{"compound": "Mg5Mn2O8", "space_group": "Immm", "method": "r²SCAN+U", "largest site-resolved magnetic moment [μ_B]": 4.20, "μ0M [T]": 0.00, "energy advantage of parallel spin alignment over the best alternative arrangement [meV per magnetic atom]": -8}